PET-OMAD-S (machine-learned potential) gives MoSi2-type Ti2Pd (space group I4/mmm, #139) a volume of the unit cell (Z = 2) of 93.21 Å³.
PBE+D3(BJ) gives Zr2SSeTe2 (space group P3m1, #156) (remark: doubtful) a volume of the unit cell of 309.9 Å³ and a number of formula units Z of 2.
DFT-r2SCAN gives Co3AlSi5 (space group Imm2) a volume of the unit cell of 231.5 Å³, a number of formula units Z of 2 and a volume per atom of 12.86 Å³.
DFT-PBEsol predicts that NaMoGa2F6 (space group Fm-3m, #225) has a volume of the unit cell (40 atoms) of 595.9 Å³.